DFT results

Hf₂Pt₂Y [I4/mmm] by r²SCAN => hyperbolic spectral bandwidth Δ(ħω) 0.00 eV, average interband dielectric loss factor ε″ over the 800–2500 nm band 24
NaP₂S₆Sb [P2₁] by r²SCAN (remark: signs depend on the cell's orientation) => piezoelectric modulus e14 0.15 C/m2, piezoelectric modulus e16 -0.20 C/m2, piezoelectric modulus e21 -0.25 C/m2, piezoelectric modulus e22 -0.52 C/m2, piezoelectric modulus e23 -0.28 C/m2, piezoelectric modulus e25 0.09 C/m2
LaMg₄Y₃ [P4/mmm] by r²SCAN => Fermi-level DOS projected onto La 5d orbitals (per eV per La atom) 1.36, Fermi-level DOS projected onto La 4f orbitals (per eV per La atom) 0.13, Fermi-level DOS projected onto Y 4d orbitals (per eV per Y atom) 1.27
X2-yttrium oxyorthosilicate, neutral O vacancy (V_{O}), 8f site at (0.2, 0.15, 0.68), O-rich conditions by r²SCAN => formation energy 6.22 eV
Ga₂MgPd₂ [P4/mbm] by r²SCAN => Bader partial charge averaged over Mg sites 1.55 e, Bader partial charge averaged over Pd sites -1.03 e, Bader partial charge averaged over Ga sites 0.26 e
AsCaSbSrZn [Cmc2₁], evaluated at temperature T = 300 K by r2SCAN+rVV10 => lattice thermal conductivity along the a axis within a single 100 nm grain 2.5 W m⁻¹ K⁻¹, grain-interior phonon thermal conductivity parallel to b at 100 nm grain size 1.4 W m⁻¹ K⁻¹, phonon thermal conductivity in the c direction inside one 100 nm grain 1.6 W m⁻¹ K⁻¹
AsBa₂Pd₂Sb [P-6m2] by r2SCAN+rVV10 => Fermi-level DOS projected onto Ba 5d orbitals (per eV per Ba atom) 0.30, Fermi-level DOS projected onto Pd 4d orbitals (per eV per Pd atom) 0.53, Fermi-level DOS projected onto Sb 5s orbitals (per eV per Sb atom) 0.023, Fermi-level DOS projected onto Sb 5p orbitals (per eV per Sb atom) 1.35, Fermi-level DOS projected onto As 4s orbitals (per eV per As atom) 0.020, Fermi-level DOS projected onto As 4p orbitals (per eV per As atom) 0.75
Pb₃Sr₂ [P4/mbm] by r²SCAN => unscreened Drude ħω_p 3.90 eV, minimum unscreened plasma energy over polarizations 3.60 eV, lowest-energy plasmon 10.55 eV, negative of the ratio of the real to the imaginary part of the permittivity at 633 nm 0.21, solar absorptance of an opaque sample 45 %, visible light transmittance of a 10 nm film 32 %